DFT results

According to r2SCAN, tetragonal Al2 Cr1 V5 in I4/mmm has a resistivity times mean free path along worst axis of 44.4 ×10⁻¹⁶ Ω m².

At the r2SCAN level, rhombohedral Hf1 Mg1 Rh4 Sc2 in R-3m shows a field gradient Vzz (Sc) of 0.18 ×10²¹ V/m², a field gradient's asymmetry (Sc) of 0.00, a quadrupole coupling size (Sc) of 0.952 MHz, a highest NQR line (Sc) of 0.204 MHz, a field gradient Vzz (Mg) of 0.07 ×10²¹ V/m² and a field gradient's asymmetry (Mg) of 0.00.

At the r2SCAN level, triclinic Cd2 O5 Sc2 in P-1 shows a net moment of 0.00 μB per atom.

According to r²SCAN+rVV10, rhombohedral ordered Ba₀.₂₅Ca₀.₇₅I₂ in R-3m has an exfoliation energy of 9.5 meV/Å², an exfoliation energy of 59 meV/atom, a layer ionisation energy of 7.07 eV and a layer electron affinity of 2.79 eV.